First-principles data

According to TASK, Al5CuRu4 [P4/mmm] (ε_[100] = +3%, uniaxial) has a mean density of states in a window of roughly ±0.2 eV centred on EF of 0.521 states/eV per atom.
According to DFT-r2SCAN, MnP-type AsMo (sheared by +4.5% between the [001] and [010] axes) has a mean density of states in a window of roughly ±0.2 eV centred on EF of 0.547 states/eV per atom, a strain-induced change in total energy of 6.754 meV/atom and a shear stress component of 2.837 GPa.
At the vdW-DF-cx level, GaLiTiZn [Pmmm] (with the lattice vectors of MgTiZnGa) shows a mean density of states in a window of roughly ±0.2 eV centred on EF of 0.626 states/eV per atom and an average vF of 3.539 10⁵ m/s.
According to DFT-PBEsol, AgCoNi [Imm2] (with the lattice vectors of CoNiCu) has a mean density of states in a window of roughly ±0.2 eV centred on EF of 1.231 states/eV per atom, an average vF of 2.393 10⁵ m/s, a spin polarization around the Fermi energy of -77.04 % and a largest on-site spin moment of 1.596 μ_B.
At the DFT-r2SCAN level, CdO [Fm-3m] (-1.6% biaxial strain parallel to (001)) shows a mean density of states in a window of roughly ±0.2 eV centred on EF of 0.037 states/eV per atom, a strain-induced change in total energy of 5.254 meV/atom and a ⟨σ∥⟩ (tension positive) of -4.073 GPa.
At the MGGAC level, Al2Co3Fe [P4/mmm] (ε_[001] = +0.5%, uniaxial) shows a mean density of states in a window of roughly ±0.2 eV centred on EF of 0.222 states/eV per atom and a largest on-site spin moment of 3.032 μ_B.
At the DFT-HSE06 level, IrCoAl2 [P4/mmm] shows a mean density of states in a window of roughly ±0.2 eV centred on EF of 0.182 states/eV per atom, a spin polarization around the Fermi energy of 22.55 % and a largest on-site spin moment of 0.895 μ_B.
At the DFT-HSE06 level, Ge2HgNiY [I-4m2] shows a mean density of states in a window of roughly ±0.2 eV centred on EF of 0.188 states/eV per atom.
According to DFT-PBEsol, TiPtAl [P63/mmc] (+2.4% uniaxial strain along [11-20]) has a mean density of states in a window of roughly ±0.2 eV centred on EF of 0.666 states/eV per atom, a strain-induced change in total energy of 5.863 meV/atom and a uniaxial normal stress (compression negative) of 5.156 GPa.
According to DFT-PBEsol, CuPdZn [I4mm] (with the lattice vectors of PdAuZn) has a mean density of states in a window of roughly ±0.2 eV centred on EF of 0.296 states/eV per atom and an average vF of 8.455 10⁵ m/s.
According to mBEEF, AuLuNi4 [F-43m] has a mean density of states in a window of roughly ±0.2 eV centred on EF of 0.786 states/eV per atom.
At the DFT-HSE06 level, Al4CuRh5 [P4/mmm] shows a mean density of states in a window of roughly ±0.2 eV centred on EF of 0.195 states/eV per atom.
According to vdW-DF-cx, CGe2Si [P3m1] has a mean density of states in a window of roughly ±0.2 eV centred on EF of 0.203 states/eV per atom.
At the AM05 level, La3SnN2 [I4/mmm] (on the lattice of La3SnO2) shows a mean density of states in a window of roughly ±0.2 eV centred on EF of 0.587 states/eV per atom.
At the rev-vdW-DF2 level, InLuMg2Y2 [P-3m1] (ε_biax = +1.5% in the (0001) plane, all other strains zero) shows a mean density of states in a window of roughly ±0.2 eV centred on EF of 0.845 states/eV per atom.
According to DFT-PBEsol, Co2RuSc4Zn [R-3m] has a mean density of states in a window of roughly ±0.2 eV centred on EF of 0.589 states/eV per atom, a shear modulus (VRH average) of 50.44 GPa, a VRH Young's modulus of 133.0 GPa, an elastic stiffness c11 of 188.6 GPa, an elastic stiffness c12 of 93.70 GPa and an elastic stiffness c13 of 83.80 GPa.
At the HSEsol level, a film, in (110) orientation, of Mg2Ni2Sc3 (ca. 11 Å thick, in the ordered crystal's own setting, outermost Mg sites occupied by In) shows a mean density of states in a window of roughly ±0.2 eV centred on EF of 0.531 states/eV per atom, a spin polarization around the Fermi energy of 7.44 % and a largest on-site spin moment of 0.496 μ_B.
According to DFT (LDA), B6Nb2Sc [P6/mmm] has a mean density of states in a window of roughly ±0.2 eV centred on EF of 0.204 states/eV per atom.
According to BLYP, LaCu2Ga3 [P6/mmm] has a mean density of states in a window of roughly ±0.2 eV centred on EF of 0.372 states/eV per atom.
According to WC, the (110) surface of Sc5Ag4Al [P4/mmm] (9.6 Å film) has a mean density of states in a window of roughly ±0.2 eV centred on EF of 1.028 states/eV per atom.
According to r2SCAN+SOC, Mn3Al [Fm-3m] (remark: not the ground state; doubtful) has a mean density of states in a window of roughly ±0.2 eV centred on EF of 0.870 states/eV per atom, a largest on-site spin moment of 3.533 μ_B and a largest single-atom μ_orb (magnitude) of 0.006 μ_B.
According to HISS, In5PdY3 [P-62m] (ε_[1-100] = -0.75%, uniaxial) has a mean density of states in a window of roughly ±0.2 eV centred on EF of 0.232 states/eV per atom, a strain-induced change in total energy of 0.466 meV/atom and a uniaxial normal stress (compression negative) of -0.866 GPa.
According to DFT-r2SCAN, Ge2Pt [Fm-3m] (with the lattice vectors of PtSn2) has a mean density of states in a window of roughly ±0.2 eV centred on EF of 0.483 states/eV per atom, a Drude plasma energy ħω_p averaged over directions of 6.017 eV and a direction-averaged ρλ of 11.71 10⁻¹⁶ Ω m².
According to DFT-r2SCAN, Mg4Pt2SrY [Amm2] has a mean density of states in a window of roughly ±0.2 eV centred on EF of 0.552 states/eV per atom.